Mg2AuInSe4 (space group I-42m) by r2SCAN+rVV10 -> ∂Eg/∂p 53.6 meV/GPa, computed volume deformation potential of the band gap aV -2.97 eV, computed volume deformation potential of the minimum direct band gap -2.97 eV, B 55.4 GPa
Ti2Mn2CoRhGe2 (space group P-4m2) by r²SCAN -> ∂Eg/∂p 1.3 meV/GPa, computed volume deformation potential of the band gap aV -0.29 eV, computed volume deformation potential of the minimum direct band gap -0.24 eV, B 222 GPa
perovskite calcium zirconium sulfide by r²SCAN -> ∂Eg/∂p -7.5 meV/GPa, computed volume deformation potential of the band gap aV 0.55 eV, computed volume deformation potential of the minimum direct band gap 0.55 eV, B 73.5 GPa
ordered Y2Te0.5Se2.5 (space group C2/m) by r2SCAN+rVV10 -> ∂Eg/∂p -125 meV/GPa, computed volume deformation potential of the band gap aV 4.64 eV, computed volume deformation potential of the minimum direct band gap 4.47 eV, B 37.2 GPa